Simulation summary

SrBi2HfO6 (strontium bismuth hafnium oxide) (R3) was studied in MACE-MPA-0 (machine-learned potential), where its formation energy from the elements equals -2.4 eV/atom.
Within r2SCAN+rVV10, zircon-type hafnium silicate (110) deposited on cubic silver bromide (100) is found to have a W_sep of 0.332 J/m^2, a minimum interfacial distance of 2.68 Å and an interface dipole (ID) of 0.0648 eV.
Within HSE06 with spin–orbit coupling, gallium arsenide/magnesium sulfide on Ge(110) (remark: this method failed a lab check: barrier for electrons) is found to have a conduction band offset (MgS relative to GaAs) of 0.539 eV.
Rb3Mo2Br9 (rubidium molybdenum bromide) (P63/mmc) was studied in r2SCAN+U+rVV10, where its dω_max/dP equals 7.4 cm-1/GPa, its Grüneisen constant of the highest-frequency vibration equals 0.48, its lowest mode Grüneisen constant from 50 cm-1 upwards equals 0.3 and its bulk modulus B equals 16 GPa.
the Hf-Ti-Pd compound Hf3TiPd2 (P4mm) (-2.4% biaxial strain parallel to (001)) was studied in GGA-PBEsol, where its lowest zone-centre optic mode frequency (negative when imaginary) equals 65.80 cm⁻¹.
Within r2SCAN with HSE06 band edges, C on O's site in KMgP3O9 (P-6c2) (site 12l at 0.07 0.41 0.12) is found to have a ZPL energy for electron capture by the 0 charge state of 3.85 eV, a Franck–Condon shift for electron capture at charge 0 of 2.61 eV, an average phonon energy ⟨ħω⟩ for electron trapping at a defect of charge 0 of 60 meV, a classical energy barrier to non-radiative electron capture by the defect in charge state 0 of 0.15 eV, a luminescence band maximum for radiative capture of an electron by the defect with charge 0 of 1.24 eV and a full width at half maximum of the emission band at 300 K for electron capture at charge 0 of 1.03 eV.
SrMg3SnN4 (Cm) was studied in r²SCAN, where its longitudinal piezoelectric e constant maximised over direction equals 1.36 C/m2, its largest longitudinal piezoelectric modulus d equals 14.3 pC/N, its largest shear piezoelectric modulus d equals 18.6 pC/N, its unsigned hydrostatic piezo coefficient dh equals 4.4 pC/N, its largest longitudinal piezoelectric voltage constant equals 84.5 mV m/N and its maximum k_t² equals 7.4 %.
the Sc-Ti-Cu compound Sc4TiCu5 (P4/mmm) was studied in r²SCAN, where its L* value equals 70, its redness (a*) equals 5, its b* equals 10 and its chroma in the CIE L*a*b* colour space equals 12.
MgSiS3 (P21/m) was studied in r2SCAN+rVV10, where its second-order elastic constant C11 equals 83.0 GPa, its second-order elastic constant C12 equals 8.2 GPa, its second-order elastic constant C13 equals 8.0 GPa, its second-order elastic constant C22 equals 130 GPa, its second-order elastic constant C23 equals 7.8 GPa and its second-order elastic constant C33 equals 29.4 GPa.
Within r2SCAN+U+rVV10, CdCl2-type NiCl2 (R-3m) is found to have an rms displacement of Ni along c at 298 K of 0.121 Å, a 298 K rms displacement ⟨u_⊥c²⟩^(1/2) of nickel atoms of 0.090 Å, an rms displacement of Cl along c at 298 K of 0.115 Å and a 298 K rms displacement ⟨u_⊥c²⟩^(1/2) of chlorine atoms of 0.100 Å.
Within r²SCAN, ZnTi4N3 (zinc titanium nitride) (P63/mmc) (remark: metallic, and in good metals electrons carry most of the heat) is found to have an electronic part of the thermal conductivity at 300 K derived from the electrical resistivity via the W–F law of 11 W/(m K), a Pugh's ratio B/G of 1.61, a longitudinal sound velocity vL of 8.15 km/s, a transverse elastic wave velocity vt of 4.75 km/s, an average acoustic velocity of 5.27 km/s, a Debye temperature of 701 K and a κL,min of 2.0 W/(m K).
the Ti-Zn-In compound Ti5ZnIn4 (P4/mmm) was studied in r²SCAN, where its (ρλ)_max (worst transport axis) equals 87.3 ×10⁻¹⁶ Ω m² and its transport spin polarisation equals 0.0 %.
PuBrF2 (Cmcm) was studied in r²SCAN, where its effective density of states in the valence band at 300 K equals 1.5e+21 cm⁻³, its energy separation to the next valence band of the same spin equals 0.00 eV and its ΔE to VB top of opposite spin equals 1.68 eV.
Within r²SCAN, the Mo-Rh-Cu compound Mo2Rh9Cu (P4/mmm) is found to have a partial DOS of Mo 4d states at EF per eV and Mo atom of 0.52, a partial DOS of Rh 4d states at EF per eV and Rh atom of 0.65 and a partial DOS of Cu 3d states at EF per eV and Cu atom of 0.31.
Within r²SCAN, a Ni interstitial defect (Ni_i) in amorphous Al40O60 (site average) (remark: the same calculation in HSE06 failed its lab check; a learned potential made the glass) is found to have a trap level Et − Ev (3+/2+) of -0.56 eV, a trap level Et − Ev (2+/+) of 1.72 eV and a trap level Et − Ev (+/0) of 3.08 eV.
Within r²SCAN, the V-Pd-Pt compound VPdPt (Cmcm) is found to have a slope of ln(magnetic moment) vs. ln(volume) of 2.07 and a B of 204 GPa.